Computed values

According to r2SCAN+U, orthorhombic rubidium tungsten fluoride (Rb₃WF₈) [Cmc2₁] has an energy above hull of 0.0 meV/atom and a density of 4.74 g/cm³.
At the HSE06 with spin-orbit coupling level, trigonal Pb(CN)I [P3m1] shows a share of the conduction edge's spins on one axis in HSE06 of 50 %, a spin splitting at the conduction edge in HSE06 of 64 meV, a band gap with spin-orbit coupling in HSE06 of 2.62 eV, a share of the valence edge's spins on one axis in HSE06 of 50 %, a spin splitting at the valence edge in HSE06 of 63 meV and a linear coefficient of the valence edge's spin splitting in HSE06 of 0.55 eV Å.
At the r²SCAN level, orthorhombic calcium rhodium arsenide (Ca₂Rh₂As) [Fdd2] shows a mean interband ε2 from 800 to 2500 nm of 29.
At the GGA-PBEsol level, the orthorhombic intermetallic HfPd₈Al₂ (001) surface [Immm] (18.2 Å film) shows a work function of 4.8 eV.